{"compound": "Ti2Se2S", "space_group": "R-3m", "method": "r2SCAN+rVV10", "remark": "metallic, and in good metals electrons carry most of the heat", "Pugh's ratio B/G": 1.59, "longitudinal elastic wave velocity (vl) [km/s]": 4.36, "shear wave velocity [km/s]": 2.55, "average acoustic velocity [km/s]": 2.83, "Debye temperature (ΘD) [K]": 315, "minimum lattice thermal conductivity [W/m·K]": 0.74}
{"compound": "NbVO₅", "space_group": "Pmn2₁", "system": "molybdenum-for-niobium substitution, x_Mo = 12.5%", "method": "r²SCAN", "remark": "doubtful: differences from other cells or methods may come from unequal k-meshes, smearings or other settings", "maximum site-projected spin moment [Bohr magnetons]": 0.639}
{"compound": "RhSbO₄", "space_group": "I4₁md", "method": "r²SCAN", "per-axis rms displacement of Rh atoms from equilibrium at 298 K [Å]": 0.050, "per-axis rms displacement of Sb atoms from equilibrium at 298 K [Å]": 0.052, "per-axis rms displacement of O atoms from equilibrium at 298 K [Å]": 0.079}
{"compound": "Mn₂CoIn", "space_group": "F4̄3m", "method": "PBEsol", "remark": "not the ground state", "E_f [eV per atom]": 0.27}
{"compound": "YFe4Ga8", "space_group": "I4/mmm", "method": "r²SCAN", "N_4d(EF) of Y in states/(eV·Y atom)": 0.41, "N_3d(EF) of Fe in states/(eV·Fe atom)": 0.70, "N_4s(EF) of Ga in states/(eV·Ga atom)": 0.036, "N_4p(EF) of Ga in states/(eV·Ga atom)": 0.19}
{"compound": "Fm3̄m TiN(100) deposited on Fm3̄m LaN(100)", "method": "r2SCAN+rVV10", "shortest distance across the interface [Å]": 1.89, "interface dipole Δ [eV]": 0.610}
{"compound": "Co₂AlSi₂", "space_group": "P3̄m1", "method": "r²SCAN", "F_vib including zero-point energy at 50 K [meV per atom]": 53, "F_vib including zero-point energy at 100 K [meV per atom]": 52, "F_vib including zero-point energy at 200 K [meV per atom]": 43, "F_vib including zero-point energy at 298 K [meV per atom]": 26, "F_vib including zero-point energy at 600 K [meV per atom]": -66, "F_vib including zero-point energy at 1000 K [meV per atom]": -245}
{"compound": "CuIn", "space_group": "P6₃/mmc", "system": "-3% uniaxial deformation along [11̄00]", "method": "LDA", "remark": "doubtful: the k-mesh, or the interpolation on it, may be too coarse; without LO-TO splitting", "ω_max(Γ) [cm⁻¹]": 260}